anatase HfO2
functional: r2SCAN meta-GGA
cell volume (Z = 4): 165.8 Å³

rock-salt TaO
functional: DFT (PBEsol)
volume of the conventional unit cell (8 atoms): 87.98 Å³

TiNiSi-type MnCoSi
functional: PET-OMat-S (machine-learned potential)
volume of the unit cell: 143.3 Å³
number of formula units Z: 4
volume per atom: 11.94 Å³

In3AlP4 in I-42m
functional: r2SCAN+D3(BJ)-ATM
volume of the unit cell: 384.6 Å³
number of formula units Z: 2

MgCdSSe in Pmn2_1
functional: HSE06 hybrid DFT
unit cell volume: 205.7 Å³
number of formula units Z: 2

Sr3Ga3SbSi2O14 in P321
functional: HSE06 hybrid DFT
conventional cell volume (Z = 1): 303.8 Å³

Rb2SrSn2Se4 in C2/m
functional: DFT (PBEsol)
unit cell volume: 578.4 Å³
number of formula units Z: 2

ZrSnO4 in P2/c
functional: r2SCAN+rVV10
unit cell volume (12 atoms): 145.4 Å³
volume per atom: 12.12 Å³